First-principles data

Compound  Space group  Theory  Result
Zn2OTe  I-42d  r²SCAN  bulk modulus 84 GPa
ScSi(111)/Mo(110)  -  r2SCAN+rVV10  work of separation 4.08 J/m²; shortest distance across 2.51 Å; contact potential -0.525 eV
HgMgSe₂  Cm  r2SCAN+rVV10 and r2SCAN  elastic constant (C44) 19.3 GPa; elastic constant (C55) 15.5 GPa; elastic constant (C66) 10.9 GPa; elastic constant (C15) 2.3 GPa; elastic constant (C25) 5.4 GPa; elastic constant (C35) -7.8 GPa
TiLi₁₁P₅  Cm  r²SCAN  bulk modulus 40 GPa
La₄GeTe₂Se  P2/m  r2SCAN+rVV10  mean Bader charge (La) 1.54 e; mean Bader charge (Ge) -1.95 e; mean Bader charge (Te) -1.37 e; mean Bader charge (Se) -1.49 e
Ac₂MnO₄  I4/mmm  GGA-PBEsol  volume 14.3 Å³/atom
La3Pt2AgIn3  P-62m  r²SCAN  colour CIELAB (L*) 78; colour CIELAB (a*) -1; colour CIELAB (b*) 7; colour CIELAB (C*) 7
SnPO₃F (stannous monofluorophosphate)  P2₁/c  r2SCAN+rVV10  electrons per atom (filled shells, Sn 5s) 1.7; band centre from the valence band top (filled shells, Sn 5s) -3.30 eV; electrons per atom (filled shells, Sn 5p) 1.0; band centre from the valence band top (filled shells, Sn 5p) -3.56 eV; electrons per atom (filled shells, P 3p) 1.0; band centre from the valence band top (filled shells, P 3p) -6.35 eV
ZnNb  P4/mmm  r²SCAN  resistivity times mean free path along worst axis 23.9 ×10⁻¹⁶ Ω m²
SnPbMgS₃  P3m1  LDA  volume 21.7 Å³/atom
VNi6Cu2  P-62m  r²SCAN  plasma frequency 4.03 eV; rms Fermi velocity 3.26 ×10⁵ m/s; resistivity times mean free path 10.4 ×10⁻¹⁶ Ω m²; lowest plasma frequency 2.18 eV; highest plasma frequency 6.26 eV; resistivity times mean free path along best axis 4.43 ×10⁻¹⁶ Ω m²
CuPt₃Ca₃  Cmcm  r²SCAN  resistivity times mean free path along worst axis 25.9 ×10⁻¹⁶ Ω m²